{"formula": "Mo2TcO8", "sg": "C2/m, #12", "xc": "r2SCAN+rVV10", "magnetic moment [μB/formula unit]": 0.00}
{"formula": "Ba3Pb2S7", "sg": "P21/c", "xc": "r2SCAN+rVV10", "magnetic moment [μB/formula unit]": 0.00}
{"formula": "rutile ruthenia", "xc": "SCAN", "remark": "in its own antiferromagnetic order", "magnetic moment [μB/formula unit]": 0.00}
{"formula": "LiScPu2S4", "sg": "P2/m, #10", "xc": "r2SCAN meta-GGA", "magnetic moment [μB/formula unit]": 0.00}